DFT results

When orthorhombic La-Y-Ir-Zn compound LaYIr2Zn [Pmmn] (at 6 gigapascals) is calculated with DFT (r2SCAN), the maximum distance from Ir to its first-shell neighbors is 3.044 Å and the volume change is -4.504 %.